Simulation summary

At the r2SCAN meta-GGA level, kukharenkoite-(La) (Ba₂La(CO₃)₃F) shows a % change in a per 1% change in cell volume of 0.30, a relative change in lattice constant b (%) for a volume expansion of 1% of 0.27 and an axial strain ε_c (%) at a volume strain of 1% of 0.39. At the r²SCAN+rVV10 level, C₆H₉CdCl₂N₃S (space group P1̄, triclinic) shows a density of states effective mass for electrons of 5.3 m₀, a conduction-band effective DOS at 300 K of 3.1e+20 per cm³, an energy separation to the next conduction band of 0.01 eV, a hole effective mass of 16 m₀, a hole density-of-states effective mass of 14 m₀ and a hole effective density of states (Nv) at 300 K of 1.3e+21 per cm³. According to LDA+U, La₂YCuO₆ (space group P2/m, monoclinic) has a calculated band gap of 0.83 eV. According to r²SCAN+rVV10, a Lu(101̄1)/SnO₂(110) junction has a shortest film–substrate distance of 2.09 Å and an interface dipole barrier of -2.05 eV. According to HSE06 hybrid DFT, C₁₆H₁₆Ag₂F₆N₂O₆S₄ (space group P1̄, triclinic) has a calculated min. direct gap of 3.92 eV and a calculated electronic band gap E_g with SOC included of 3.90 eV. At the r²SCAN+U level, Fr₂MnF₄ (space group I4/mmm, tetragonal) shows a volume per atom of 20.8 Å³ per atom. At the HSE06 hybrid DFT level, N on O's site next to interstitial Li in monoclinic HfO2 (space group P21/c) (remark: N_O–Li_i(+6) may not be converged) shows a total magnetic moment in charge state +6 of 0 Bohr magnetons. According to PET-OMAD-S+D3(BJ) (machine-learned potential), KScS2 (space group P-3m1) has a lowest optical phonon frequency at Γ (imaginary shown as negative) of 107.7 cm^-1. According to r2SCAN meta-GGA, Mg₄Pd₂GeSi (space group P6̄m2, hexagonal) has a volume per atom of 17.5 Å³ per atom. According to r²SCAN+rVV10, C₃₂H₂₈Br₂N₈O₂ (space group P1̄, triclinic) has an electron m* at 4° relative to [101] of 2.8 m₀ and an electron m* at 24° relative to [101̄] of 4.5 m₀. At the r²SCAN+rVV10 level, FeTaSe₄ (space group P2/m, monoclinic) shows an electric field gradient V_zz at Fe of 3.88 ×10²¹ V/m², a η_Q(Fe) of 0.40, an electric field gradient V_zz at Ta of -12.2 ×10²¹ V/m², a η_Q(Ta) of 1, a Ta quadrupolar coupling constant C_Q (absolute value) of 939 MHz and a highest Ta NQR frequency of 180 MHz. According to HSE06 hybrid DFT, the (11-20) surface of Ga2CrVO6 (space group R3) (ending in O over 2 O, from the bulk band edges) has a surface ionization potential (IP) of 6.81 eV.